{"formula": "bismuth gallium oxide (BiGaO2)", "sg": "No. 119", "xc": "r²SCAN", "volume of the conventional unit cell (Z = 2) [Å³]": 134.7, "volume per atom [Å³]": 16.84}
{"formula": "NbClF3", "sg": "No. 12", "xc": "r2SCAN+rVV10", "unit cell volume (20 atoms) [Å³]": 334.6, "volume per atom [Å³]": 16.73}
{"formula": "MoAlLi6O7F", "sg": "No. 216", "xc": "r²SCAN", "conventional cell volume [Å³]": 494.1, "number of atoms in the cell": 64}
{"formula": "TaCsPS6", "sg": "No. 14", "xc": "r2SCAN+rVV10", "conventional cell volume [Å³]": 1882, "number of formula units Z": 8, "volume per atom [Å³]": 26.14}
{"formula": "HfSi2C3", "sg": "No. 156", "xc": "PBEsol", "unit cell volume [Å³]": 144.7, "number of atoms in the cell": 12}
{"formula": "C6H4S4", "sg": "No. 14", "xc": "HSE06+D3", "cell volume V [Å³]": 799.3, "number of atoms in the cell": 56}
{"formula": "HgSrPBr", "sg": "No. 25", "xc": "PET-OMAD-S+D3(BJ) (machine-learned potential)", "conventional cell volume [Å³]": 107.0, "number of formula units Z": 1, "volume per atom [Å³]": 26.76}
{"formula": "AlGaN2", "sg": "P3m1", "xc": "MACE-MPA-0 (machine-learned potential)", "unit cell volume [Å³]": 44.81, "number of formula units Z": 1}
{"formula": "TiNbWCu intermetallic", "sg": "No. 47", "xc": "MACE-MPA-0 (machine-learned potential)", "cell volume (Z = 1) [Å³]": 61.95}
{"formula": "PbFeO3", "sg": "Pm-3m", "xc": "r²SCAN", "conventional cell volume [Å³]": 57.70, "number of atoms in the cell": 5}
{"formula": "rubidium copper selenide (Rb3CuSe2)", "sg": "No. 167", "xc": "r2SCAN+rVV10", "unit-cell volume (hexagonal axes, Z = 6) [Å³]": 1338}
{"formula": "face-centered cubic gold", "xc": "r2SCAN+D3(BJ)", "unit cell volume (4 atoms) [Å³]": 69.06}
{"formula": "Al6P3As2Sb", "sg": "No. 115", "xc": "r²SCAN", "unit cell volume (Z = 1) [Å³]": 271.7}
{"formula": "Cu4Ge2SeSTe4", "sg": "No. 8", "xc": "PET-OMAD-S (machine-learned potential)", "volume of the conventional unit cell (24 atoms) [Å³]": 575.1}
{"formula": "sodium protactinium oxide (Na7PaO6)", "sg": "No. 146", "xc": "r²SCAN", "volume of the unit cell (hexagonal axes, Z = 3) [Å³]": 599.8}
{"formula": "WNa3O3F3", "sg": "No. 146", "xc": "LDA", "unit cell volume (hexagonal axes) [Å³]": 377.5, "number of formula units Z": 3}
{"formula": "zirconium titanium indium nitride (ZrTiInN)", "sg": "No. 164", "xc": "r²SCAN", "volume of the unit cell [Å³]": 127.7, "number of atoms in the cell": 8}
{"formula": "barium praseodymium iron sulfide (BaPr2FeS5)", "sg": "No. 140", "xc": "r²SCAN", "cell volume (Z = 4) [Å³]": 853.2}
{"formula": "CoRh14Pt intermetallic", "sg": "No. 38", "xc": "r²SCAN", "unit cell volume [Å³]": 439.0, "number of formula units Z": 2}
{"formula": "sodium niobium sulfide (NaNbS3)", "sg": "No. 161", "xc": "PBEsol", "unit-cell volume (hexagonal axes, 30 atoms) [Å³]": 629.4}
{"formula": "VMn2Zn", "sg": "P4/mmm", "xc": "PBEsol", "remark": "doubtful", "unit cell volume (Z = 1) [Å³]": 48.05}
{"formula": "lithium strontium lead phosphide (Li2SrPbP2)", "sg": "No. 164", "xc": "SevenNet-l3i5 (machine-learned potential)", "volume of the unit cell [Å³]": 127.1, "number of formula units Z": 1}
{"formula": "cubic perovskite potassium lead tribromide", "sg": "No. 221", "xc": "PBEsol", "conventional cell volume [Å³]": 201.3, "number of formula units Z": 1}
{"formula": "MnRbSbSe3", "sg": "No. 36", "xc": "r2SCAN+rVV10", "volume of the unit cell (Z = 4) [Å³]": 695.5}
{"formula": "CaDyIr2Al", "sg": "C2", "xc": "MACE-MPA-0 (machine-learned potential)", "volume of the conventional unit cell [Å³]": 203.7, "number of atoms in the cell": 10, "volume per atom [Å³]": 20.37}
{"formula": "FeO2I", "sg": "C2/m", "xc": "PBEsol", "cell volume V [Å³]": 111.1, "number of atoms in the cell": 8, "volume per atom [Å³]": 13.88}
{"formula": "scandium gallium oxide (Sc3GaO6)", "sg": "No. 146", "xc": "MACE-MPA-0 (machine-learned potential)", "unit cell volume (hexagonal axes, 30 atoms) [Å³]": 344.6}
{"formula": "Cd3ZnMg2Se4Te2", "sg": "No. 1", "xc": "PBEsol", "unit-cell volume (Z = 1) [Å³]": 340.7, "volume per atom [Å³]": 28.39}
{"formula": "tantalum iridium germanide (TaIrGe)", "sg": "No. 189", "xc": "LDA", "volume of the unit cell [Å³]": 137.1, "number of formula units Z": 3}
{"formula": "cobalt ruthenium oxide (CoRuO3)", "sg": "No. 12", "xc": "r2SCAN+U", "unit cell volume (20 atoms) [Å³]": 232.4}
{"formula": "indium gallium selenide (InGa3Se4)", "sg": "No. 156", "xc": "PBE+D3(BJ)", "volume of the conventional unit cell [Å³]": 204.3, "number of formula units Z": 1}
{"formula": "In2SbAsSn2S2", "sg": "No. 6", "xc": "r²SCAN", "unit-cell volume (Z = 1) [Å³]": 233.2, "volume per atom [Å³]": 29.15}